Simulation summary

## strontianite (SrCO₃) in Pnma
optB86b-vdW results
C33: 106 GPa
C44: 37.9 GPa
C66: 27.0 GPa

## AlB2-type VB2 in P6/mmm
PBE+D3 results
C33: 518 GPa
C44: 251 GPa
C66: 301 GPa